1. CrSn2 (space group P6_222), biaxially strained by +0.75% in the (0001) plane: PBEsol+DMFT maximum long-time d-shell magnetic moment in the paramagnetic phase 3.394 μB, largest equal-time local magnetic moment of any d shell 3.675 μB
2. WC-type ruthenium monoboride: PBEsol+DMFT maximum long-time d-shell magnetic moment in the paramagnetic phase 0.081 μB, largest equal-time local magnetic moment of any d shell 1.508 μB, quasiparticle mass renormalization 1.133
3. MgCu2O3 (space group Pmmn), sodium-on-copper substitution (Na_Cu), dopant: Na, 25%: PBEsol+DMFT maximum long-time d-shell magnetic moment in the paramagnetic phase 0.587 μB, largest equal-time local magnetic moment of any d shell 0.915 μB
4. FeBSi (space group C2/m): PBEsol+DMFT maximum long-time d-shell magnetic moment in the paramagnetic phase 0.484 μB, largest equal-time local magnetic moment of any d shell 1.690 μB, quasiparticle mass renormalization 1.967
5. RbRhS2 (space group R3m): PBEsol+DMFT maximum long-time d-shell magnetic moment in the paramagnetic phase 0.034 μB, largest equal-time local magnetic moment of any d shell 1.161 μB
6. Mn3C4 (space group Immm), with the lattice vectors of Mn3B4: PBEsol+DMFT maximum long-time d-shell magnetic moment in the paramagnetic phase 1.856 μB, largest equal-time local magnetic moment of any d shell 2.564 μB
7. CoCuAl2 (space group P4/mmm): PBEsol+DMFT maximum long-time d-shell magnetic moment in the paramagnetic phase 0.254 μB, largest equal-time local magnetic moment of any d shell 1.325 μB, quasiparticle mass renormalization 1.395
8. Ti8CoZn3 (space group P4/mmm), +3% shear strain between [110] and [001]: PBEsol+DMFT maximum long-time d-shell magnetic moment in the paramagnetic phase 0.310 μB, largest equal-time local magnetic moment of any d shell 1.699 μB, quasiparticle mass renormalization 1.237
9. (100) Pt2Ni surface (space group I4/mmm), thickness t = 5.4 Å: PBEsol+DMFT maximum long-time d-shell magnetic moment in the paramagnetic phase 0.754 μB, largest equal-time local magnetic moment of any d shell 1.085 μB
10. (001) Fe2Ir surface (space group Cmcm), thickness t = 4.0 Å: PBEsol+DMFT (remark: not the ground state) maximum long-time d-shell magnetic moment in the paramagnetic phase 2.238 μB, largest equal-time local magnetic moment of any d shell 2.639 μB
11. Co2AsTe2 (space group P6_3/mmc), nanosheet, 3 layers thick: PBEsol+DMFT maximum long-time d-shell magnetic moment in the paramagnetic phase 0.097 μB, largest equal-time local magnetic moment of any d shell 1.351 μB, quasiparticle mass renormalization 1.250
12. Rh2CoAs (space group I4/mmm): PBEsol+DMFT maximum long-time d-shell magnetic moment in the paramagnetic phase 1.240 μB, largest equal-time local magnetic moment of any d shell 1.732 μB, quasiparticle mass renormalization 2.801
13. SrLaNiO4 (space group I4mm), Sn substituting for Ni, 1 in 5: PBEsol+DMFT maximum long-time d-shell magnetic moment in the paramagnetic phase 1.047 μB, largest equal-time local magnetic moment of any d shell 1.484 μB
14. Nb2Cr3Fe (space group R-3m), tungsten-on-niobium substitution (W_Nb), site fraction 1/8: PBEsol+DMFT maximum long-time d-shell magnetic moment in the paramagnetic phase 0.810 μB, largest equal-time local magnetic moment of any d shell 2.018 μB
15. Fe2Pd3Pt3 (space group Fmmm): PBEsol+DMFT (remark: not the ground state) maximum long-time d-shell magnetic moment in the paramagnetic phase 2.916 μB, largest equal-time local magnetic moment of any d shell 3.050 μB
16. trinickel phosphide (space group Cmcm): PBEsol+DMFT maximum long-time d-shell magnetic moment in the paramagnetic phase 0.040 μB, largest equal-time local magnetic moment of any d shell 0.993 μB, quasiparticle mass renormalization 1.336
17. V5S4Se6 (space group P3m1), ε_[1-100] = -3.6%, uniaxial: PBEsol+DMFT maximum long-time d-shell magnetic moment in the paramagnetic phase 0.461 μB, largest equal-time local magnetic moment of any d shell 1.881 μB, quasiparticle mass renormalization 1.431
18. Mo3W3Si2 (space group R32), biaxially strained by -1% in the (0001) plane: PBEsol+DMFT maximum long-time d-shell magnetic moment in the paramagnetic phase 0.073 μB, largest equal-time local magnetic moment of any d shell 1.717 μB, quasiparticle mass renormalization 1.046
19. Cr5Te4Se4 (space group C2/m): PBEsol+DMFT maximum long-time d-shell magnetic moment in the paramagnetic phase 3.240 μB, largest equal-time local magnetic moment of any d shell 3.477 μB
20. HfZr2TiN2 (space group Amm2): PBEsol+DMFT maximum long-time d-shell magnetic moment in the paramagnetic phase 0.072 μB, largest equal-time local magnetic moment of any d shell 1.502 μB, quasiparticle mass renormalization 1.055
21. CrPd4Au3 (space group I4/mmm): PBEsol+DMFT maximum long-time d-shell magnetic moment in the paramagnetic phase 4.258 μB, largest equal-time local magnetic moment of any d shell 4.357 μB
22. MnAlF5 (space group Immm), +2.4% biaxial strain parallel to (100), zero out-of-plane strain: PBEsol+DMFT maximum long-time d-shell magnetic moment in the paramagnetic phase 4.935 μB, largest equal-time local magnetic moment of any d shell 4.941 μB
23. InAuNiSn (space group P3m1), neutral missing nickel atom (v_Ni) (next to 2 Au and 6 Sn), 36 atoms/cell: PBEsol+DMFT maximum long-time d-shell magnetic moment in the paramagnetic phase 0.084 μB, largest equal-time local magnetic moment of any d shell 0.975 μB
24. CuV3O8 (space group C2/m), +1% biaxial strain in the (010) plane, other dimensions held: PBEsol+DMFT maximum long-time d-shell magnetic moment in the paramagnetic phase 0.956 μB, largest equal-time local magnetic moment of any d shell 1.569 μB
25. CoNiZnGe (space group F-43m): PBEsol+DMFT maximum long-time d-shell magnetic moment in the paramagnetic phase 0.373 μB, largest equal-time local magnetic moment of any d shell 1.377 μB
26. ZrTiPd2 (space group P4/mmm), biaxially strained by -1.5% in the (001) plane: PBEsol+DMFT maximum long-time d-shell magnetic moment in the paramagnetic phase 0.239 μB, largest equal-time local magnetic moment of any d shell 1.638 μB, quasiparticle mass renormalization 1.136
27. BaSrCrSnO6 (space group F-43m), +3% biaxial strain parallel to (001), zero out-of-plane strain: PBEsol+DMFT maximum long-time d-shell magnetic moment in the paramagnetic phase 2.014 μB, largest equal-time local magnetic moment of any d shell 2.347 μB
28. Pd6NiAg (space group P4/mmm), ε_[001] = +1%, uniaxial: PBEsol+DMFT maximum long-time d-shell magnetic moment in the paramagnetic phase 0.863 μB, largest equal-time local magnetic moment of any d shell 1.049 μB
29. Ni2AuSn4 (space group R-3m), +3.6% biaxial strain in the (11-20) plane: PBEsol+DMFT maximum long-time d-shell magnetic moment in the paramagnetic phase 0.044 μB, largest equal-time local magnetic moment of any d shell 0.962 μB, quasiparticle mass renormalization 1.131
30. Ni4Al (space group I4/m): PBEsol+DMFT maximum long-time d-shell magnetic moment in the paramagnetic phase 0.156 μB, largest equal-time local magnetic moment of any d shell 1.002 μB, quasiparticle mass renormalization 1.694
31. Hf2ZrVSe8 (space group P2/m), neutral Hf vacancy (site 2 of 2), 24-atom cell: PBEsol+DMFT maximum long-time d-shell magnetic moment in the paramagnetic phase 1.267 μB, largest equal-time local magnetic moment of any d shell 2.066 μB
32. WMn2InB4 (space group Pmmm): PBEsol+DMFT maximum long-time d-shell magnetic moment in the paramagnetic phase 1.044 μB, largest equal-time local magnetic moment of any d shell 2.144 μB, quasiparticle mass renormalization 2.398